Computed values

Bi8P2Se3Te (Pm, monoclinic)
functional: r2SCAN+D3(BJ)
cell volume: 409.4 Å³
number of atoms in the cell: 14

zinc-blende GaSb (F-43m)
functional: DFT-r2SCAN
cell volume: 230.5 Å³
number of formula units Z: 4

magnesium zinc oxide Mg2Zn3O5 (R3m, rhombohedral)
functional: DFT (LDA)
cell volume (hexagonal axes): 348.1 Å³
number of atoms in the cell: 30
volume per atom: 11.60 Å³

lanthanum aluminum telluride La5AlTe4 (I4/m, tetragonal)
functional: r2SCAN+rVV10
cell volume: 675.8 Å³
number of atoms in the cell: 20